Computed values

r2SCAN+U+rVV10 gives Rb2AgCu2Cl6 (C2/m, monoclinic) an E_hull of 40 meV/atom, a DOS at the Fermi level of 0.21 per eV per atom, an unrenormalised electronic heat capacity coefficient of 5.5 mJ/(mol K²) and a density of 3.63 g/cm^3.
r2SCAN+rVV10 gives CaLa2Se3 (Immm, orthorhombic) an E_hull of 40 meV/atom, a cohesive energy per atom of 5.38 eV atom⁻¹, a DOS at the Fermi level of 0.44 per eV per atom, an unrenormalised electronic heat capacity coefficient of 6.18 mJ/(mol K²) and a density of 5.62 g/cm^3.
r2SCAN+rVV10 predicts that amorphous Si0.29C0.591N0.118:H (7 at.% H, ρ = 2.098 g/cm³) (remark: a learned potential made the glass) has a S_vib at T = 300 K of 1.191 k_B per atom and a zero-point energy (ZPE) of 134 meV/atom.
r²SCAN gives Ni2AuZn8 (C2/m, monoclinic) an E_hull of 40 meV/atom, a cohesive energy per atom of 2.39 eV atom⁻¹, a DOS at the Fermi level of 0.29 per eV per atom, an unrenormalised electronic heat capacity coefficient of 7.5 mJ/(mol K²), a density of 9.44 g/cm^3 and a heat of formation with spin-orbit effects included of -0.168 eV atom⁻¹.
r²SCAN predicts that YHf5 (P-62m, hexagonal) has an E_hull of 68 meV/atom, a cohesive energy per atom of 5.92 eV atom⁻¹, a DOS at the Fermi level of 0.68 per eV per atom, an unrenormalised electronic heat capacity coefficient of 9.66 mJ/(mol K²), a density of 11.5 g/cm^3 and a heat of formation with spin-orbit effects included of 0.068 eV atom⁻¹.
r²SCAN gives Ti4C3Sb (P6_3/mmc, hexagonal) an E_hull of 4 meV/atom, a cohesive energy per atom of 6.40 eV atom⁻¹, a DOS at the Fermi level of 0.27 per eV per atom, an unrenormalised electronic heat capacity coefficient of 5.12 mJ/(mol K²), a density of 5.83 g/cm^3 and a heat of formation with spin-orbit effects included of -0.880 eV atom⁻¹.
r²SCAN gives GaHf5S8 (C2/m, monoclinic) an E_hull of 121 meV/atom, a cohesive energy per atom of 5.70 eV atom⁻¹, a DOS at the Fermi level of 0.52 per eV per atom, an unrenormalised electronic heat capacity coefficient of 17.4 mJ/(mol K²), a density of 6.80 g/cm^3 and a heat of formation with spin-orbit effects included of -1.530 eV atom⁻¹.
r²SCAN gives Rh3Ga (Imm2, orthorhombic) an E_hull of 68 meV/atom, a cohesive energy per atom of 5.09 eV atom⁻¹, a DOS at the Fermi level of 0.97 per eV per atom, an unrenormalised electronic heat capacity coefficient of 9.12 mJ/(mol K²) and a density of 11.42 g/cm^3.
r²SCAN predicts that MnSn4 (I4/mmm) has an E_hull of 70 meV/atom, a cohesive energy per atom of 3.21 eV atom⁻¹, a DOS at the Fermi level of 0.40 per eV per atom, an unrenormalised electronic heat capacity coefficient of 4.75 mJ/(mol K²), a density of 6.87 g/cm^3 and a heat of formation with spin-orbit effects included of 0.051 eV atom⁻¹.
r2SCAN, harmonic predicts that ScNi4Zn8 (I4/mmm, tetragonal) (element: Sc) has an upper-to-lower edge frequency ratio of the lowest phonon band gap (r2SCAN, 1 if no gap) of 1, a r2SCAN zero-point vibrational energy of 30.6 meV/atom, an entropy of lattice vibrations at 298 K at the r2SCAN level of 434 J/(mol K), an average vibrational frequency of Sc (r2SCAN) of 158 1/cm, an average force constant of the Sc atoms from the r2SCAN meta-GGA of 74 N/m and a r2SCAN rms vibrational amplitude of Sc per Cartesian direction at 0 K of 0.0532 Å.
r2SCAN+rVV10 predicts that amorphous Se-Ge-Sb-As (25 at.% Ge, 17 at.% Sb and 14 at.% As, balance Se) (remark: a learned potential made the glass) has a S_vib at T = 300 K of 4.93 k_B per atom and a zero-point energy (ZPE) of 25.8 meV/atom.
PBEsol+DMFT predicts that CaNiGe (P4/nmm, tetragonal) has an electronic specific heat coefficient Cel/T of 6.294 mJ/(mol K²).
PBEsol+DMFT gives Sc2NbB6 (P6/mmm) an electronic specific heat coefficient Cel/T of 4.086 mJ/(mol K²).
r²SCAN gives BaSr3Pd (Pm-3m, cubic) an E_hull of 23 meV/atom, a cohesive energy per atom of 2.58 eV atom⁻¹, a DOS at the Fermi level of 0.58 per eV per atom, an unrenormalised electronic heat capacity coefficient of 6.80 mJ/(mol K²) and a density of 3.61 g/cm^3.
r²SCAN gives Ba2MgAu3As4 (P-4m2, tetragonal) an E_hull of 66 meV/atom, a cohesive energy per atom of 3.49 eV atom⁻¹, a DOS at the Fermi level of 0.19 per eV per atom, an unrenormalised electronic heat capacity coefficient of 4.5 mJ/(mol K²), a density of 8.41 g/cm^3 and a heat of formation with spin-orbit effects included of -0.747 eV atom⁻¹.
r²SCAN predicts that CaPd2SiAs (I4mm, tetragonal) has an E_hull of 74 meV/atom, a cohesive energy per atom of 4.42 eV atom⁻¹, a DOS at the Fermi level of 0.43 per eV per atom, an unrenormalised electronic heat capacity coefficient of 5.05 mJ/(mol K²) and a density of 6.58 g/cm^3.
r2SCAN, harmonic, at constant volume predicts that Al2GeS (I-42d) has a lattice specific heat at 298 K in the harmonic approximation (r2SCAN) of 87.2 J/(mol K).
r²SCAN gives amorphous W58Ta37Y5 (remark: a learned potential made the glass; some cells are partly ordered) a DOS at the Fermi level of 0.76 per eV per atom and a noninteracting Sommerfeld coefficient of 2.2 ×10⁻⁴ k_B/K per atom.
In the lab, Mo2NiB2 (Immm) shows a density of 8.4 g/cm³. r²SCAN predicts that Mo2NiB2 (Immm) has an E_hull of 0.0 meV/atom, a cohesive energy per atom of 6.16 eV atom⁻¹, a DOS at the Fermi level of 0.35 per eV per atom, an unrenormalised electronic heat capacity coefficient of 4.15 mJ/(mol K²) and a density of 8.85 g/cm^3.
r²SCAN gives Pt3Ga2S2 (R-3m, rhombohedral) an E_hull of 284 meV/atom, a cohesive energy per atom of 4.46 eV atom⁻¹, a DOS at the Fermi level of 0.32 per eV per atom, an unrenormalised electronic heat capacity coefficient of 5.32 mJ/(mol K²), a density of 10.81 g/cm^3 and a heat of formation with spin-orbit effects included of -0.355 eV atom⁻¹.
r²SCAN predicts that Sc3MgO (Pmmm, orthorhombic) has an E_hull of 44 meV/atom, a cohesive energy per atom of 4.61 eV atom⁻¹, a DOS at the Fermi level of 0.64 per eV per atom, an unrenormalised electronic heat capacity coefficient of 7.55 mJ/(mol K²) and a density of 3.13 g/cm^3.
PBEsol+DMFT predicts that FeCo2Ge4 (C2/m, monoclinic) (biaxially strained by +2.4% in the (001) plane, cell otherwise fixed) has an electronic specific heat coefficient Cel/T of 25.550 mJ/(mol K²).
r2SCAN+rVV10 gives KCr5Te8 (C2/m, monoclinic) an E_hull of 0.0 meV/atom, a cohesive energy per atom of 3.40 eV atom⁻¹, a DOS at the Fermi level of 0.25 per eV per atom, an unrenormalised electronic heat capacity coefficient of 8.1 mJ/(mol K²), a density of 5.82 g/cm^3 and a heat of formation with spin-orbit effects included of -0.556 eV atom⁻¹.
r2SCAN+rVV10 gives La6As2TeSe3 (C2/m, monoclinic) an E_hull of 17 meV/atom, a cohesive energy per atom of 5.59 eV atom⁻¹, a DOS at the Fermi level of 0.42 per eV per atom, an unrenormalised electronic heat capacity coefficient of 12.0 mJ/(mol K²), a density of 6.33 g/cm^3 and a heat of formation with spin-orbit effects included of -2.084 eV atom⁻¹.
PBEsol+DMFT gives SmTiGe(100) (I4/mmm, tetragonal) (6.0 Å thick) an electronic specific heat coefficient Cel/T of 17.202 mJ/(mol K²).
r2SCAN+rVV10 gives Ca2AuAs (Amm2) an E_hull of 65 meV/atom, a cohesive energy per atom of 3.90 eV atom⁻¹, a DOS at the Fermi level of 0.19 per eV per atom, an unrenormalised electronic heat capacity coefficient of 1.76 mJ/(mol K²), a density of 6.00 g/cm^3 and a heat of formation with spin-orbit effects included of -1.076 eV atom⁻¹.
r2SCAN, quasi-harmonic to first order, at constant pressure, with the electrons' part, if any predicts that CoAl3O6 (R32, rhombohedral) has a constant-pressure heat capacity Cp at 300 K computed with the r2SCAN functional of 162 J/(mol K).
PBEsol+DMFT gives a film, in (100) orientation, of CaCo2Si2 (~10 Å thick, outermost Co replaced by Ni) an electronic specific heat coefficient Cel/T of 11.555 mJ/(mol K²).
r2SCAN+rVV10 gives AlAsS3 (C2/m, monoclinic) a 50 K vibrational entropy of 20.0 J/(mol K), a 100 K vibrational entropy of 48.0 J/(mol K), a 200 K vibrational entropy of 100.5 J/(mol K), a 298 K vibrational entropy of 141.5 J/(mol K), a 600 K vibrational entropy of 222.5 J/(mol K) and a 1000 K vibrational entropy of 284.5 J/(mol K).
PBEsol+DMFT gives RhCo7 (Fm-3m) an electronic specific heat coefficient Cel/T of 112.64 mJ/(mol K²).
r2SCAN+rVV10 gives InSb2Se3 (P-3m1) an E_hull of 26 meV/atom, a cohesive energy per atom of 3.11 eV atom⁻¹, a DOS at the Fermi level of 0.013 per eV per atom, an unrenormalised electronic heat capacity coefficient of 0.18 mJ/(mol K²), a density of 5.99 g/cm^3 and a heat of formation with spin-orbit effects included of -0.380 eV atom⁻¹.
GGA-PBEsol gives CSi9 (I-4, tetragonal) a lowest q = 0 optical phonon frequency ν_opt (minus sign if imaginary) of 179.4 1/cm, a mean linear expansion coefficient α at 300 K of 2.286 10⁻⁶/K, a Grüneisen constant γ at 300 K of 0.416, a constant-pressure heat capacity at 300 K of 190.6 J/(mol K) and an entropy S at T = 298.15 K of 176.1 J/(mol K).